With r²SCAN, we obtain for SnV<sub>6</sub>Ge (Pm-3) a field gradient Vzz (V) of -0.64 ×10²¹ V/m², a field gradient's asymmetry (V) of 0.20, a quadrupole coupling size (V) of 0.805 MHz, a highest NQR line (V) of 0.172 MHz, a field gradient Vzz (Sn) of -0.38 ×10²¹ V/m² and a field gradient's asymmetry (Sn) of 0.51. With r²SCAN, we obtain for AgZr<sub>2</sub>C (Cmcm) a field gradient Vzz (Ag) of 6.04 ×10²¹ V/m², a field gradient's asymmetry (Ag) of 0.47, a field gradient Vzz (C) of 0.58 ×10²¹ V/m² and a field gradient's asymmetry (C) of 0.28. With r2SCAN+U, we obtain for Ca<sub>2</sub>MnV<sub>2</sub>O<sub>8</sub>·2H<sub>2</sub>O (P-1) a field gradient Vzz (Ca) of 2.05 ×10²¹ V/m², a field gradient's asymmetry (Ca) of 0.88, a quadrupole coupling size (Ca) of 2.02 MHz, a highest NQR line (Ca) of 0.397 MHz, a field gradient Vzz (Mn) of -3.26 ×10²¹ V/m² and a field gradient's asymmetry (Mn) of 0.47. Calculations on UPd2Si2 (I4/mmm) with r²SCAN yield a field gradient Vzz (Pd) of 0.49 ×10²¹ V/m², a field gradient's asymmetry (Pd) of 0.69, a quadrupole coupling size (Pd) of 7.75 MHz, a highest NQR line (Pd) of 2.16 MHz, a field gradient Vzz (Si) of 1.13 ×10²¹ V/m² and a field gradient's asymmetry (Si) of 0.27. Calculations on Y2Cu2Al3 (C2/m) with r²SCAN yield a field gradient Vzz (Y) of 3.67 ×10²¹ V/m², a field gradient's asymmetry (Y) of 0.64, a field gradient Vzz (Cu) of 3.19 ×10²¹ V/m², a field gradient's asymmetry (Cu) of 0.62, a quadrupole coupling size (Cu) of 17.0 MHz and a highest NQR line (Cu) of 9.02 MHz. With r2SCAN+rVV10, we obtain for Hf3ZrS8 (R-3m) a field gradient Vzz (Hf) of -1.57 ×10²¹ V/m², a field gradient's asymmetry (Hf) of 0.09, a quadrupole coupling size (Hf) of 128 MHz, a highest NQR line (Hf) of 27.4 MHz, a field gradient Vzz (Zr) of -0.26 ×10²¹ V/m² and a field gradient's asymmetry (Zr) of 0.00. With r²SCAN, we obtain for PtTiP (Pnma) a field gradient Vzz (Ti) of -3.36 ×10²¹ V/m², a field gradient's asymmetry (Ti) of 0.65, a quadrupole coupling size (Ti) of 20.1 MHz, a highest NQR line (Ti) of 4.11 MHz, a field gradient Vzz (P) of -3.16 ×10²¹ V/m² and a field gradient's asymmetry (P) of 0.90. Calculations on C<sub>5</sub>H<sub>4</sub>BrNO<sub>3</sub> (Pna2<sub>1</sub>) with r2SCAN+rVV10 yield a field gradient Vzz (N) of -1.39 ×10²¹ V/m², a field gradient's asymmetry (N) of 0.90, a quadrupole coupling size (N) of 0.689 MHz, a highest NQR line (N) of 0.672 MHz, a field gradient Vzz (Br) of 76.5 ×10²¹ V/m² and a field gradient's asymmetry (Br) of 0.01. Calculations on Li2LaCeO2Se2 (P4mm) with r²SCAN yield a field gradient Vzz (Li) of -0.026 ×10²¹ V/m², a field gradient's asymmetry (Li) of 0.46, a quadrupole coupling size (Li) of 0.025 MHz, a highest NQR line (Li) of 0.013 MHz, a field gradient Vzz (La) of 9.43 ×10²¹ V/m² and a field gradient's asymmetry (La) of 0.04. Calculations on InCuHo (P-62m) with r²SCAN yield a field gradient Vzz (In) of -6.81 ×10²¹ V/m², a field gradient's asymmetry (In) of 0.13, a quadrupole coupling size (In) of 127 MHz and a highest NQR line (In) of 21.1 MHz. With r²SCAN, we obtain for Ga<sub>2</sub>CoZr<sub>6</sub>H<sub>10</sub> (P-62c) a field gradient Vzz (Co) of 6.46 ×10²¹ V/m², a field gradient's asymmetry (Co) of 0.00, a quadrupole coupling size (Co) of 65.6 MHz, a highest NQR line (Co) of 14.1 MHz, a field gradient Vzz (Ga) of 5.07 ×10²¹ V/m² and a field gradient's asymmetry (Ga) of 0.00. Calculations on RhCaGeSi<sub>2</sub> (I4mm) with r²SCAN yield a field gradient Vzz (Ca) of 0.81 ×10²¹ V/m², a field gradient's asymmetry (Ca) of 0.00, a quadrupole coupling size (Ca) of 0.796 MHz, a highest NQR line (Ca) of 0.171 MHz, a field gradient Vzz (Rh) of -2.94 ×10²¹ V/m² and a field gradient's asymmetry (Rh) of 0.00. With r²SCAN, we obtain for Ga<sub>4</sub>RhLa (Cmcm) a field gradient Vzz (La) of 6.90 ×10²¹ V/m², a field gradient's asymmetry (La) of 0.56, a quadrupole coupling size (La) of 34.4 MHz, a highest NQR line (La) of 7.13 MHz, a field gradient Vzz (Rh) of 3.13 ×10²¹ V/m² and a field gradient's asymmetry (Rh) of 0.12. Calculations on CuBa<sub>2</sub>GeSi<sub>2</sub> (Fmmm) with r²SCAN yield a field gradient Vzz (Cu) of 6.97 ×10²¹ V/m², a field gradient's asymmetry (Cu) of 0.30, a quadrupole coupling size (Cu) of 37.1 MHz, a highest NQR line (Cu) of 18.8 MHz, a field gradient Vzz (Ge) of 5.64 ×10²¹ V/m² and a field gradient's asymmetry (Ge) of 0.24. With r²SCAN, we obtain for Sc14ZrTi (Amm2) a field gradient Vzz (Zr) of 4.93 ×10²¹ V/m², a field gradient's asymmetry (Zr) of 0.59, a quadrupole coupling size (Zr) of 21.0 MHz, a highest NQR line (Zr) of 5.94 MHz, a field gradient Vzz (Ti) of 1.69 ×10²¹ V/m² and a field gradient's asymmetry (Ti) of 0.88. Calculations on C<sub>2</sub>H<sub>6</sub>MnO<sub>6</sub>P<sub>2</sub> (P-1) with r2SCAN+rVV10 yield a field gradient Vzz (Mn) of 2.98 ×10²¹ V/m², a field gradient's asymmetry (Mn) of 0.19, a quadrupole coupling size (Mn) of 23.8 MHz and a highest NQR line (Mn) of 7.08 MHz. Calculations on ThRa<sub>3</sub>Te<sub>7</sub> (Imm2) with r2SCAN+rVV10 yield a field gradient Vzz (Th) of -8.26 ×10²¹ V/m², a field gradient's asymmetry (Th) of 0.19, a quadrupole coupling size (Th) of 621 MHz and a highest NQR line (Th) of 185 MHz. Calculations on ThFe2SiC (Cmcm) with r²SCAN yield a field gradient Vzz (Th) of 20.0 ×10²¹ V/m², a field gradient's asymmetry (Th) of 0.78, a quadrupole coupling size (Th) of 1504 MHz, a highest NQR line (Th) of 412 MHz, a field gradient Vzz (Fe) of 1.97 ×10²¹ V/m² and a field gradient's asymmetry (Fe) of 0.36. Calculations on AsSeCl (P2<sub>1</sub>/c) with r2SCAN+rVV10 yield a field gradient Vzz (As) of -17.6 ×10²¹ V/m², a field gradient's asymmetry (As) of 0.98, a quadrupole coupling size (As) of 132 MHz, a highest NQR line (As) of 76.0 MHz, a field gradient Vzz (Se) of -36.2 ×10²¹ V/m² and a field gradient's asymmetry (Se) of 0.47. With r²SCAN, we obtain for Pd<sub>4</sub>Rh<sub>2</sub>W (C2/m) a field gradient Vzz (W) of 7.31 ×10²¹ V/m², a field gradient's asymmetry (W) of 0.32, a field gradient Vzz (Rh) of -2.33 ×10²¹ V/m² and a field gradient's asymmetry (Rh) of 0.37. With r²SCAN, we obtain for SrAgC<sub>2</sub>O<sub>6</sub> (C2/c) a field gradient Vzz (C) of 2.96 ×10²¹ V/m² and a field gradient's asymmetry (C) of 0.14. Calculations on Zn<sub>2</sub>Ru<sub>2</sub>P (P4/mbm) with r²SCAN yield a field gradient Vzz (Ru) of -3.75 ×10²¹ V/m², a field gradient's asymmetry (Ru) of 0.30, a quadrupole coupling size (Ru) of 41.7 MHz, a highest NQR line (Ru) of 12.3 MHz, a field gradient Vzz (Zn) of 6.88 ×10²¹ V/m² and a field gradient's asymmetry (Zn) of 0.65. Calculations on Ta2Pd8Al (Immm) with r²SCAN yield a field gradient Vzz (Ta) of -13.5 ×10²¹ V/m², a field gradient's asymmetry (Ta) of 0.61, a quadrupole coupling size (Ta) of 1034 MHz, a highest NQR line (Ta) of 213 MHz, a field gradient Vzz (Al) of 1.78 ×10²¹ V/m² and a field gradient's asymmetry (Al) of 0.88. With r²SCAN, we obtain for tricadmium silicate (P4/nmm) a field gradient Vzz (Si) of -1.18 ×10²¹ V/m² and a field gradient's asymmetry (Si) of 0.00.